formula	space group	functional	result
Mg₂O₄Ta	P1, triclinic	r2SCAN	cell volume (42 atoms) 473.8 Å³
Cu₃Ni	P6₃/mmc, hexagonal	MS-PBEl	cell volume 88.99 Å³; number of formula units Z 2
Cu₂HfS₃	C2/m, monoclinic	PET-MAD-S 1.6+D3(BJ) (machine-learned potential)	cell volume (Z = 4) 432.5 Å³
Al₄BSb₅	Cm, monoclinic	r2SCAN+rVV10+SOC	cell volume 534.7 Å³; number of formula units Z 2; volume per atom 26.73 Å³